Computed values

At the r²SCAN+rVV10 level, HfSiO4 (101) deposited on monolayer WS2 (remark: this method missed its lab check) shows a static relative permittivity of the film normal to the interface of 11.5.
According to r²SCAN+rVV10, P63mc AlN(10-10) on Im-3m W(100) (remark: this method missed its lab check) has a static relative permittivity of the film normal to the interface of 7.88.